DFT results

orthorhombic GeMgPb2S4 (Pmm2) / TASK / electron band mass 0.18 m0
monoclinic BaErF5 (C2/c) / DFT (r2SCAN) / electron band mass 0.71 m0
cubic Au3Sb4Y3 (I-43d) / DFT (r2SCAN) / electron band mass 0.31 m0
orthorhombic AlCaHO5Si (P212121) / DFT (r2SCAN) / electron band mass 0.44 m0
hexagonal MgTe2Zr (P63/mmc), at 2 GPa / MS2 (remark: doubtful: the gap is so narrow that the bands may be inverted) / electron band mass 0.57 m0
triclinic Co(C4H6N8)(N3)2 (P-1) / r2SCAN+rVV10 / electron band mass 38.00 m0
tetragonal O2RbSc (I-42d) / DFT (r2SCAN) / electron band mass 0.46 m0
orthorhombic sulfur dioxide (Aea2), +2% uniaxial strain along [010] / HSE06+D3 / electron band mass 2.85 m0
SnC (R3m) / DFT (r2SCAN) / electron band mass 0.09 m0
AgIO4 (I41/a) / DFT (r2SCAN) / electron band mass 0.38 m0
rhombohedral bismuth indate (R3c) / DFT (r2SCAN) / electron band mass 1.10 m0
N3Cl (Cmc21), at 1 GPa / HSE06+D3 / electron band mass 1.38 m0
W2CrS4Se2 (P3m1) / TASK / electron band mass 1.48 m0
trigonal Cd2H6Sr (P-31m) / DFT (r2SCAN) / electron band mass 0.53 m0
trigonal Br6CdErRb (P-31c) / r2SCAN+rVV10 / electron band mass 0.83 m0
monoclinic BiH3La2 (C2/m) / DFT (r2SCAN) / electron band mass 0.59 m0